Calculated properties

[rev-vdW-DF2] Pd2PtAg in No. 65: cell volume = 123.9 Å³, number of atoms in the cell = 8, volume per atom = 15.49 Å³
[PBEsol] InGa3Al2P6 in No. 115: cell volume (12 atoms) = 252.6 Å³, volume per atom = 21.05 Å³
[PBEsol] Zr5NbC5 in C2/m: cell volume (Z = 2) = 296.3 Å³
[r2SCAN] Y2Ni3PdP4 in No. 115: cell volume = 148.4 Å³, number of formula units Z = 1
[PBEsol] Cu5PdP2As2 in No. 42: cell volume = 645.6 Å³, number of atoms in the cell = 40
[r²SCAN+rVV10] LiZr2Te3 in No. 194: cell volume (Z = 2) = 292.3 Å³
[r2SCAN] TaTiMn4Al2 in No. 123 (remark: doubtful): cell volume = 115.6 Å³, number of formula units Z = 1, volume per atom = 14.46 Å³
[rVV10] ZnAlCl4 in No. 2: cell volume = 309.0 Å³, number of formula units Z = 2
[PBEsol] Hf3Al2B4 in No. 155: cell volume (hexagonal axes, Z = 3) = 329.8 Å³, volume per atom = 12.22 Å³
[r2SCAN] MgRh7H2 in No. 225: cell volume (Z = 4) = 464.8 Å³
[r2SCAN] Li2PbIn in No. 225: cell volume = 330.1 Å³, number of atoms in the cell = 16
[PBEsol] Ti2Nb4N3 in No. 8: cell volume (Z = 2) = 229.6 Å³
[SevenNet-l3i5 (machine-learned potential)] La2CuO2 in No. 139: cell volume (Z = 2) = 228.4 Å³
[OFR2] Sc2Pt2Al in No. 71: cell volume (Z = 2) = 179.9 Å³, volume per atom = 17.99 Å³
[PBEsol] AgPdAu2Sn16 in P2: cell volume (20 atoms) = 491.5 Å³
[r²SCAN+rVV10] SrEuAuBi in No. 216: cell volume = 478.6 Å³, number of formula units Z = 4
[r²SCAN+rVV10] Zr4Ni5Ag3Sn4 in No. 215: cell volume (16 atoms) = 268.0 Å³
[rVV10] tin ditelluride (SnTe2) in No. 194: cell volume = 199.0 Å³, number of atoms in the cell = 6
[r2SCAN] Ba3In2O6 in No. 139: cell volume (Z = 2) = 382.4 Å³
[r²SCAN+rVV10] NbPd3Te3 in No. 12: cell volume = 599.5 Å³, number of formula units Z = 4
[PET-OMat-S (machine-learned potential)] Hf2CN in No. 12: cell volume (Z = 4) = 193.8 Å³, volume per atom = 12.11 Å³
[LDA] RuPt2Al3 in No. 123: cell volume (6 atoms) = 81.69 Å³, volume per atom = 13.62 Å³
[PBEsol] In5P4Sb in Cm: cell volume = 540.2 Å³, number of formula units Z = 2
[vdW-DF3-opt2] Nb2In2CS2 in No. 166: cell volume (hexagonal axes) = 397.1 Å³, number of atoms in the cell = 21
[PET-OMAD-S (machine-learned potential)] Ga2AlB3N2P4 in No. 8: cell volume = 312.0 Å³, number of atoms in the cell = 24
[HSE06] BaYb2CuO5 in No. 62: cell volume (36 atoms) = 477.7 Å³
[PBE] CsKNiF6 in F-43m: cell volume (36 atoms) = 685.3 Å³
[SevenNet-l3i5 (machine-learned potential)] Ga4P3As in No. 115: cell volume (8 atoms) = 171.7 Å³, volume per atom = 21.47 Å³
[r²SCAN+rVV10] K4Li2HgS4 in No. 139: cell volume (Z = 2) = 583.7 Å³, volume per atom = 26.53 Å³
[r²SCANh] skutterudite cobalt triarsenide: cell volume = 545.9 Å³, number of formula units Z = 8
[rev-vdW-DF2] V2SSe3 in No. 31: cell volume = 230.2 Å³, number of formula units Z = 2
[SevenNet-l3i5+D3(BJ) (machine-learned potential)] Zn2Sc3AlO8 in R-3m: cell volume (hexagonal axes) = 476.7 Å³, number of formula units Z = 3